Calculated properties

Q: What does r²SCAN give for rock-salt BeO?
A: The orientationally averaged effective hole mass (harmonic average) is 0.973 m_e, the Voigt–Reuss–Hill shear modulus is 155.8 GPa, the polycrystalline Young's modulus (Hill) is 390.0 GPa, the stiffness matrix element C11 is 325.5 GPa and the stiffness matrix element C12 is 229.9 GPa.
In experiments on BeO (P63mc), the shear modulus is 161.8 GPa (polycrystal, 298 K). In experiments on BeO (wurtzite, P63mc), the Young's modulus is 310 GPa (ceramic, 298 K).

Q: What does AM05+U give for monoclinic CdCu₂SiS₂Te₂ (space group C2, monoclinic)?
A: The orientationally averaged effective hole mass (harmonic average) is 0.248 m_e.

Task: estimate the AK13 result for triclinic NO₂ (space group P1̄, triclinic) (at a pressure of 1.5 GPa) (remark: doubtful).
Answer: orientationally averaged effective hole mass (harmonic average) 2.341 m_e

Task: estimate the r²SCAN result for tetragonal Li₄Cs₂BrCl₅ (space group I4̄2m, tetragonal) (remark: doubtful).
Answer: orientationally averaged effective hole mass (harmonic average) 2.409 m_e

Q: What does r²SCAN give for tetragonal cesium beryllium arsenide CsBe₄As₃ (space group P4/mmm, tetragonal)?
A: The orientationally averaged effective hole mass (harmonic average) is 0.282 m_e.

Q: What does PBEsol give for Cd2SrWO6 (space group C2/m)?
A: The orientationally averaged effective hole mass (harmonic average) is 2.080 m_e, the Voigt–Reuss–Hill shear modulus is 36.81 GPa, the polycrystalline Young's modulus (Hill) is 100.1 GPa, the Hill-averaged Poisson ratio is 0.360 and the longitudinal wave velocity of the polycrystalline aggregate is 4.837 km/s.

Q: What does SCAN+rVV10 give for monoclinic scandium gallium oxide ScGaO₃ (space group C2/c, monoclinic)?
A: The orientationally averaged effective hole mass (harmonic average) is 2.281 m_e.

Q: What does r²SCAN give for TaNbSbO7F (space group Amm2)?
A: The orientationally averaged effective hole mass (harmonic average) is 2.190 m_e.

Task: estimate the r²SCAN result for Ga3AlP2Sb2 (space group Cmm2).
Answer: orientationally averaged effective hole mass (harmonic average) 0.167 m_e, Voigt–Reuss–Hill shear modulus 42.57 GPa, polycrystalline Young's modulus (Hill) 105.4 GPa, Hill-averaged Poisson ratio 0.238 and empirically predicted hardness H_V 6.428 GPa

Q: What does r2SCAN-L give for orthorhombic GeH₃Br (space group Cmc2₁, orthorhombic) (remark: doubtful)?
A: The orientationally averaged effective hole mass (harmonic average) is 1.586 m_e.

Q: What does PBEsol give for rhombohedral Ag₃SF (space group R3, rhombohedral)?
A: The orientationally averaged effective hole mass (harmonic average) is 0.857 m_e, the Voigt–Reuss–Hill shear modulus is 13.45 GPa, the polycrystalline Young's modulus (Hill) is 37.46 GPa, the stiffness matrix element C11 is 82.69 GPa and the stiffness matrix element C12 is 54.23 GPa.

Q: What does MS0 give for rhombohedral GaScCO (space group R3̄m, rhombohedral)?
A: The orientationally averaged effective hole mass (harmonic average) is 0.300 m_e.

Task: estimate the OFR2 result for tetragonal strontium aluminum bismuth oxide Sr₂AlBiO₆ (space group I4/m, tetragonal) (remark: doubtful).
Answer: orientationally averaged effective hole mass (harmonic average) 1.357 m_e

Q: What does HSE06 give for monoclinic cesium rubidium silver telluride CsRbAg₆Te₄ (space group C2/m, monoclinic) (under uniaxial strain of -1.6% in the [001] direction) (remark: doubtful: the result may have an error that comes from the set-up or the analysis)?
A: The orientationally averaged effective hole mass (harmonic average) is 0.622 m_e.

Q: What does MS2 give for tetragonal potassium copper carbide KCuC₂ (space group P4/mmm, tetragonal)?
A: The orientationally averaged effective hole mass (harmonic average) is 1.102 m_e.

Q: What does r²SCAN give for tetragonal La₂SrSe₂F₄ (space group I4/mmm, tetragonal)?
A: The orientationally averaged effective hole mass (harmonic average) is 0.570 m_e.